Simulation summary

With r2SCAN+D3(BJ), we obtain for a SnAu5Y6(010) slab in Cmmm (22.8 Å thick layer) a density of states within about 0.2 eV of the Fermi level of 0.568 states/eV per atom.
With r2SCAN+U, we obtain for FeMnSi2O6 in C2/c a mean Bader charge (Mn) of 1.58 e, a mean Bader charge (Fe) of 1.47 e, a mean Bader charge (Si) of 3.33 e and a mean Bader charge (O) of -1.62 e.
With r2SCAN meta-GGA, we obtain for a pair made of Cu replacing Ga and Si replacing Ga in zinc-blende GaAs a lowest energy found relative to the nearest pair (charge -1, 5.67 Å apart) of 0.18 eV.
With r2SCAN+rVV10, we obtain for La4GeSe2S in Imma an electrons per atom (filled shells, La 5d) of 2.0, an electrons per atom (filled shells, La 4f) of 0.2, a band centre from the Fermi level (filled shells, La 4f) of -2.22 eV, an electrons per atom (filled shells, Ge 4s) of 1.3, a band centre from the Fermi level (filled shells, Ge 4s) of -7.78 eV and an electrons per atom (filled shells, Ge 4p) of 3.0.
Calculations on Ne in P6_3/mmc (pressurized to 8 GPa) with HSE06+D3 yield a lattice constant a of 2.557 Å, a lattice constant c of 4.183 Å, a density of 2.829 g/cm³, a mean distance to the nearest neighbour of 2.557 Å and a mean distance from the Ne site to its 12 nearest neighbours of 2.559 Å. In experiments on Ne (solid, Fm-3m) at ambient pressure, the density is 1520 kg/m³ (5 K).
With r2SCAN meta-GGA, we obtain for PtBa2O4 in I4/mmm a site moments (Pt) of 0.10 μB.
With r2SCAN meta-GGA, we obtain for C18H17Cl2NO5 in P1 a r2SCAN gap without the coupling of 1.63 eV.
With r2SCAN meta-GGA, we obtain for V4Si2C in Pbam a mean Bader charge (V) of 0.97 e, a mean Bader charge (Si) of -1.01 e and a mean Bader charge (C) of -1.85 e.
With r2SCAN meta-GGA, we obtain for In2RhSc3 in Cmmm a states at the Fermi level of 0.57 per eV per atom.
Calculations on AlGa5P5As in P3m1 with r2SCAN meta-GGA yield a lattice constant a of 3.870 Å, a lattice constant c of 19.14 Å, a density of 4.048 g/cm³ and a mean distance to the nearest neighbour of 2.372 Å.
Calculations on Ga5Rh6Mn in Cmmm with r2SCAN meta-GGA yield an electrons per atom (filled shells, Mn 3d) of 5.5, a band centre from the Fermi level (filled shells, Mn 3d) of -3.14 eV, an electrons per atom (filled shells, Rh 4d) of 8.4, a band centre from the Fermi level (filled shells, Rh 4d) of -3.09 eV, an electrons per atom (filled shells, Ga 4s) of 1.0 and a band centre from the Fermi level (filled shells, Ga 4s) of -8.08 eV.
Calculations on half-Heusler SnAuHo with HSE06 hybrid DFT yield a undoped Seebeck coefficient (300 K) of 3 μV/K, a undoped Seebeck coefficient (600 K) of -5 μV/K and a undoped Seebeck coefficient (900 K) of -5 μV/K.